Computed values

Formula	Space group	Case	Theory	Remark	Result
WSe2	P63/mmc	Na migration by the interstitial mechanism, bulk 2H, charge +1	HSE06	r2SCAN's barrier changed by -0.11 eV from the smaller supercell to the larger, so it may not be converged in the cell's size	migration barrier within the (0 0 1) plane 1.10 eV
monoclinic C$_{5}$H$_{13}$N$_{3}$O$_{5}$	P2$_{1}$	-	r2SCAN+rVV10	-	C$_{44}$ 9.4 GPa; C$_{55}$ 9.6 GPa; C$_{66}$ 9.2 GPa; C$_{15}$ -1.1 GPa; C$_{25}$ -1.1 GPa; C$_{35}$ -5.4 GPa
orthorhombic MgCoFeO$_{4}$	Imma	-	r2SCAN	-	crystal density 4.90 g/cm³; energy relative to competing phases 30 meV atom⁻¹; cohesive energy (E$_{coh}$) 5.14 eV/atom
triclinic V$_{2}$O$_{2}$F$_{3}$	P-1	-	r2SCAN+U	-	shear modulus of elasticity 62.6 GPa; tensile modulus 159 GPa; lateral contraction ratio ν 0.27; crystal density 4.19 g/cm³; K 112 GPa; universal elastic anisotropy (A$_{U}$) 1.4
tetragonal HgCdGa	I4mm	-	r2SCAN+rVV10	-	magnetization M 0.00 μB per atom
yttrium aluminum garnet (Y$_{3}$Al$_{5}$O$_{12}$)	-	Hf$_{\mathrm{Y}}$ defect	HSE06	further charges may be stable	donor level (+1/0) above E$_{v}$ 5.50 eV; donor level (+1/0) below E$_{c}$ 0.81 eV
InGaAs$_{2}$ (100) [P-4m2] [zincblende (110)]/AgLaOS (102) [P4/nmm]	-	-	r2SCAN+rVV10 with HSE06 band edges	-	E$_{v}$(film) - E$_{v}$(substrate) 1.22 eV; E$_{c}$(film) - E$_{c}$(substrate) -0.61 eV
AgPtF6	P-1	-	r2SCAN	-	C$_{45}$ -1.9 GPa; C$_{46}$ 5.8 GPa; C$_{56}$ 6.5 GPa
Mo	-	-	r2SCAN	-	ΔH$_{f}$ 0.00 eV/atom
monoclinic Sc$_{6}$Ru$_{5}$Sn	C2/m	Lu$_{\mathrm{Sc}}$ defect (9-fold site), 1-in-12 replacement	HSE06	-	average DOS within approximately ±0.4 eV of the Fermi level 0.301 states/eV per atom
orthorhombic Ta$_{5}$Si(110) surface	Cmmm	Si termination above Ta	r2SCAN	-	WF 4.69 eV
tetragonal Cu$_{2}$CdGeSe$_{4}$	-	T = 300 K	r2SCAN	-	phonon thermal conductivity along the a axis 4.2 W/m-K; lattice thermal conductivity κ$_{l}$ in the b direction 4.2 W/m-K; lattice part of the thermal conductivity along c 3.6 W/m-K